- Li3Cl2At (space group Imm2): PET-MAD-S 1.6 (machine-learned potential) unit cell volume (Z = 2) 298.2 Å³
- LaAu2GaO4 (space group C2/m): SevenNet-l3i5 (machine-learned potential) cell volume V (16 atoms) 257.9 Å³
- Rb2SrCuF6 (space group I4/mmm): r2SCAN cell volume V 337.8 Å³, number of formula units Z 2
- ReSeBr3 (space group C2/m): r2SCAN+rVV10 cell volume V 510.0 Å³, number of atoms in the cell 20
- InNbO4 (space group P21212): MS1 unit-cell volume (12 atoms) 147.6 Å³
- VNbO4 (space group Pbcn): SevenNet-0 (machine-learned potential) volume of the unit cell (Z = 4) 271.9 Å³
- Y2AlGaO4S2 (space group I4mm): WC volume of the unit cell (20 atoms) 300.4 Å³
- B2 YCu: MS2 unit cell volume 41.08 Å³, number of atoms in the cell 2
- RbKZnSn (space group P21/m): PBEsol volume of the conventional unit cell (8 atoms) 288.6 Å³
- LiGaSeS (space group I212121): rSCAN unit-cell volume (16 atoms) 344.7 Å³
- Mo2Ag2Cu (space group I4mm): PBEsol unit cell volume (Z = 2) 149.0 Å³, volume per atom 14.90 Å³
- CuAl4As3S2 (space group I-4m2): r2SCAN+rVV10 volume of the conventional unit cell (Z = 2) 416.4 Å³, volume per atom 20.82 Å³
- TiSiP (space group P4/nmm): LDA cell volume (Z = 2) 84.68 Å³, volume per atom 14.11 Å³
- CaAg4Bi (space group F-43m): OFR2 unit cell volume 500.0 Å³, number of atoms in the cell 24
- Rh2GeO5 (space group P-1): HSE06 unit cell volume (Z = 4) 352.3 Å³, volume per atom 11.01 Å³
- Co2NpCl8 (space group C2/c): r2SCAN+U+rVV10 unit-cell volume (Z = 4) 1011 Å³
- InAl2PSb2 (space group Imm2): PBEsol unit cell volume 331.2 Å³, number of atoms in the cell 12
- BaCdO2 (space group P4/mmm): MACE-MPA-0 (machine-learned potential) unit cell volume (Z = 1) 72.00 Å³, volume per atom 18.00 Å³
- PdPt2Ni (space group Pmmm): optB88-vdW unit-cell volume (Z = 1) 58.09 Å³, volume per atom 14.52 Å³
- Ti4PSe5 (space group C2/m): r2SCAN cell volume V 398.2 Å³, number of atoms in the cell 20
- Ba5Sb2O2 (space group Amm2): r2SCAN unit cell volume (18 atoms) 603.5 Å³, volume per atom 33.53 Å³
- Be2CdZn3Te6 (space group P3m1): r2SCAN unit cell volume 331.6 Å³, number of formula units Z 1
- Ti2V3Cu (space group R-3m): HSE12 unit cell volume (hexagonal axes, Z = 3) 254.3 Å³
- Tl3PaI2Cl6 (space group C2/m): r2SCAN+rVV10 volume of the unit cell (24 atoms) 859.4 Å³, volume per atom 35.81 Å³
- ZrNbCu2Sn4 (space group Cm): r2SCAN unit cell volume 928.5 Å³, number of atoms in the cell 48
- ZnMn5Cl12 (space group C2/m): r2SCAN+U+rVV10 cell volume V 811.1 Å³, number of formula units Z 2
- IrAlCoCu (space group P3m1): PBEsol cell volume V (4 atoms) 50.31 Å³
- β-CrO(OH) (space group Pmn21): r2SCAN cell volume 62.24 Å³, number of atoms in the cell 8
- Ir4Cd2B3 (space group Pmm2): r2SCAN+rVV10 conventional cell volume 117.2 Å³, number of formula units Z 1, volume per atom 13.02 Å³
- NbAsTe (space group Immm): r2SCAN+rVV10 conventional cell volume (Z = 4) 253.2 Å³
- Hf2RuSi2 (space group Immm): HSE06 volume of the unit cell 162.0 Å³, number of atoms in the cell 10, volume per atom 16.20 Å³
- NaLuO2 (space group R-3m): r2SCAN+rVV10 unit cell volume (hexagonal axes) 155.3 Å³, number of formula units Z 3